## FeCo3S8 (R-3)
GGA-PBE results
unit-cell volume (hexagonal axes, Z = 3): 495.4 Å³

## Al₄MgY (P6₃mc, No. 186)
r²SCAN results
unit-cell volume (Z = 2): 231.8 Å³
volume per atom: 19.32 Å³

## Cr₃F₁₂Fr₂Li (R3̄m, No. 166)
r2SCAN+U results
unit-cell volume (hexagonal axes): 819.7 Å³
number of atoms in the cell: 54

## ordered Hf₀.₅Zr₀.₅O₂ (Pmn2₁, No. 31)
r²SCAN results
unit-cell volume: 120.1 Å³
number of atoms in the cell: 12